* Co₂PbF₈ [I4̄2m, #121]: r2SCAN+U hole mass (in the ab plane) 1.7 m_e, hole mass (along c) 4.2 m_e
* Fe₂CaBr₈ [C2/m, #12]: r2SCAN+U+rVV10 calculated band gap 2.1 eV
* In₅Pd₂Ti₄ [P2/m, #10]: r²SCAN mean Bader basin volume (Ti) 12.2 Å³, mean Bader basin volume (Pd) 20.4 Å³, mean Bader basin volume (In) 23.9 Å³
* CdLi₂SiS₄ [I4̄, #82]: MS-PBEl (remark: doubtful: it includes the strain energy of another functional's geometry) formation energy -1.0 eV per atom
* Bi₂DyO₄Cl [P4/mmm, #123]: r²SCAN (remark: 4f levels left out) gap slope with pressure -20.2 meV/GPa, calculated gap slope with log volume 1.42 eV, calculated least direct gap slope with log volume 2.24 eV, hydrostatic bulk modulus 70.2 GPa
* Ga₄PdIr₃Ca₂ [P4̄m2, #115]: r²SCAN bulk modulus 126 GPa
* SnRh₂Ca [P4/mmm, #123]: r²SCAN mean Bader basin volume (Ca) 11.1 Å³, mean Bader basin volume (Rh) 20.1 Å³, mean Bader basin volume (Sn) 18.6 Å³
* Pd₃NiZrHf₂As₄ [Pm, #6]: r²SCAN mean Bader charge (Hf) 1.74 e, mean Bader charge (Zr) 1.62 e, mean Bader charge (Ni) -0.16 e, mean Bader charge (Pd) -0.46 e, mean Bader charge (As) -0.89 e
* RuScSr₂O₆ [R3̄, #148]: r²SCAN (remark: not the ground state) lattice constant a 5.658 Å, lattice constant c 13.71 Å
* U₂SrK₂O₇ [I4/mmm, #139]: r2SCAN+U net magnetic moment 0.0 μB per atom
* C₁₆H₁₈O₂S [P2₁, #4]: r2SCAN+rVV10 field gradient Vzz (S) -26.2 ×10²¹ V/m², field gradient's asymmetry (S) 0.62, quadrupole coupling size (S) 43.9 MHz, highest NQR line (S) 23.3 MHz
* CH₃EuO₇S [P4₁, #76]: r2SCAN+rVV10 hole mass (in the ab plane) 42 m_e, hole mass (along c) 24 m_e